Calculated properties

When YCoZn4 (space group F-43m) is calculated with r2SCAN, the intraband plasma frequency is 0.43 eV, the rms band velocity at the Fermi level is 1.50 ×10⁵ m/s and the product of resistivity and mean free path is 439 ×10⁻¹⁶ Ω m².

We ran r2SCAN on Ba3NiC3N3 (space group No. 176) and found that its intraband plasma frequency is 1.43 eV, its rms band velocity at the Fermi level is 2.89 ×10⁵ m/s, its product of resistivity and mean free path is 71.4 ×10⁻¹⁶ Ω m², its lowest Drude plasma frequency is 0.86 eV, its ħω_p (max) is 2.17 eV and its electrical resistivity times electron mean free path (ρ·λ) for transport along the best axis is 32.3 ×10⁻¹⁶ Ω m².

We ran r2SCAN on the francium cadmium zinc fluoride Fr2CdZn3F12 (space group No. 166) and found that its intraband plasma frequency is 1.52 eV, its rms band velocity at the Fermi level is 2.52 ×10⁵ m/s, its product of resistivity and mean free path is 58.6 ×10⁻¹⁶ Ω m², its lowest Drude plasma frequency is 1.24 eV, its ħω_p (max) is 1.64 eV and its electrical resistivity times electron mean free path (ρ·λ) for transport along the best axis is 53.8 ×10⁻¹⁶ Ω m².

When intermetallic SrMg2Zn2 (space group No. 12) is calculated with r2SCAN, the intraband plasma frequency is 5.10 eV, the rms band velocity at the Fermi level is 6.43 ×10⁵ m/s, the product of resistivity and mean free path is 13.3 ×10⁻¹⁶ Ω m², the lowest Drude plasma frequency is 4.27 eV, the ħω_p (max) is 5.88 eV and the electrical resistivity times electron mean free path (ρ·λ) for transport along the best axis is 10.7 ×10⁻¹⁶ Ω m².

When intermetallic BaMgIn (space group No. 44) is calculated with r2SCAN, the intraband plasma frequency is 2.42 eV, the rms band velocity at the Fermi level is 3.63 ×10⁵ m/s, the product of resistivity and mean free path is 35.5 ×10⁻¹⁶ Ω m², the lowest Drude plasma frequency is 2.10 eV, the ħω_p (max) is 2.74 eV and the electrical resistivity times electron mean free path (ρ·λ) for transport along the best axis is 29.5 ×10⁻¹⁶ Ω m².

When TiZrSbP (space group No. 164) is calculated with r2SCAN, the intraband plasma frequency is 2.34 eV, the rms band velocity at the Fermi level is 3.56 ×10⁵ m/s, the product of resistivity and mean free path is 35.1 ×10⁻¹⁶ Ω m², the lowest Drude plasma frequency is 2.09 eV, the ħω_p (max) is 2.46 eV and the electrical resistivity times electron mean free path (ρ·λ) for transport along the best axis is 31.0 ×10⁻¹⁶ Ω m².

We ran r2SCAN on Ag6TeF12 (space group No. 148) and found that its intraband plasma frequency is 0.73 eV, its rms band velocity at the Fermi level is 0.92 ×10⁵ m/s, its product of resistivity and mean free path is 93.7 ×10⁻¹⁶ Ω m² and its spin polarization of the current is -100 %.

We ran r2SCAN on intermetallic Ni8Pt3Ga (space group No. 8) and found that its intraband plasma frequency is 4.43 eV, its rms band velocity at the Fermi level is 3.37 ×10⁵ m/s, its product of resistivity and mean free path is 10.7 ×10⁻¹⁶ Ω m², its lowest Drude plasma frequency is 3.89 eV, its ħω_p (max) is 5.25 eV and its electrical resistivity times electron mean free path (ρ·λ) for transport along the best axis is 7.04 ×10⁻¹⁶ Ω m².